First-principles data

| Compound | Space group | System | Theory | Remark | Result |
|---|---|---|---|---|---|
| ordered In0.25Al0.75P | P-43m, #215 | interstitial Al | r2SCAN with HSE06 band edges | further charges may be stable | unpaired electron count at charge +3 0.00; unpaired electron count at charge +2 1; unpaired electron count at charge +1 0.00 |
| wurtzite AlAs | P63mc | interstitial As | r2SCAN with HSE06 band edges | further charges may be stable | unpaired electron count at charge +3 0.00; unpaired electron count at charge +1 0.00; unpaired electron count at charge 0 1; unpaired electron count at charge -1 0.00 |
| chalcopyrite AgGaS2 | I-42d, #122 | substitutional Co on the Ga site | r2SCAN with HSE06 band edges | - | unpaired electron count at charge 0 4; unpaired electron count at charge -1 3 |
| Li5ReO6 | C2/m, #12 | substitutional Mg on the Li site, Wyckoff position 4g (0, 0.32, 0) | r2SCAN with HSE06 band edges | further charges may be stable; Its formation energy is below zero at every Fermi level, so either the crystal takes up this defect in bulk, or a competing phase that would limit it isn't listed | unpaired electron count at charge +1 0.00; unpaired electron count at charge 0 1 |
| Ag3NbS4 | P-43m, #215 | substitutional Ni on the Nb site | r2SCAN+rVV10 with HSE06 band edges | further charges may be stable | unpaired electron count at charge +1 0.00; unpaired electron count at charge -1 2 |
| CsCdAsSe3 | P2_1/c, #14 | Cs vacancy | r2SCAN+rVV10 with HSE06 band edges | further charges may be stable | unpaired electron count at charge 0 1; unpaired electron count at charge -1 0.00 |
| tetragonal chalcocite (Cu2S) | - | substitutional N on the S site | r2SCAN with HSE06 band edges | - | unpaired electron count at charge 0 1; unpaired electron count at charge -1 0.00 |
| Mg2GeO4 | Pnma | interstitial H | r2SCAN with HSE06 band edges | - | unpaired electron count at charge +1 0.00; unpaired electron count at charge 0 1; unpaired electron count at charge -1 0.00 |
| hafnon (HfSiO4) | - | substitutional Al on the Hf site | r2SCAN with HSE06 band edges | - | unpaired electron count at charge +1 0.00; unpaired electron count at charge 0 1; unpaired electron count at charge -1 0.00 |
| kesterite Cu2MgSnSe4 | - | substitutional Cr on the Sn site | r2SCAN with HSE06 band edges | further charges may be stable | unpaired electron count at charge 0 2; unpaired electron count at charge -1 3 |
| Al2Mo3O12 | Pbcn, #60 | substitutional C on the O site, Wyckoff 8d, x = 0.02, y = 0.18, z = 0.42 | r2SCAN with HSE06 band edges | further charges may be stable | unpaired electron count at charge +4 0.00; unpaired electron count at charge +3 1; unpaired electron count at charge +2 0.00; unpaired electron count at charge +1 1; unpaired electron count at charge -1 1; unpaired electron count at charge -2 0.00 |
| Ba2SiSe4 | P2_1/m, #11 | interstitial Si | r2SCAN+rVV10 with HSE06 band edges | - | unpaired electron count at charge +4 0.00; unpaired electron count at charge +2 0.00; unpaired electron count at charge 0 0.00; unpaired electron count at charge -1 1; unpaired electron count at charge -2 0.00 |
| Sr2YSbO6 | P2_1/c, #14 | substitutional Li on the Sr site | r2SCAN with HSE06 band edges | - | unpaired electron count at charge +1 0.00; unpaired electron count at charge 0 1; unpaired electron count at charge -1 0.00 |
| double perovskite Sr2DyNbO6 | - | substitutional W on the Nb site | r2SCAN with HSE06 band edges | - | unpaired electron count at charge +1 0.00; unpaired electron count at charge 0 1; unpaired electron count at charge -1 2 |
| BaSi6N8 | Imm2, #44 | substitutional P on the N site, 4c position, (x, y, z) = (0.22, 0, 0.54) | r2SCAN with HSE06 band edges | further charges may be stable | unpaired electron count at charge +1 1; unpaired electron count at charge 0 0.00 |
| LiTa3O8 | C2/c, #15 | substitutional W on the Ta site, Wyckoff position 8f (0.24, 0.09, 0.75) | r2SCAN with HSE06 band edges | - | unpaired electron count at charge +1 0.00; unpaired electron count at charge 0 1; unpaired electron count at charge -2 1 |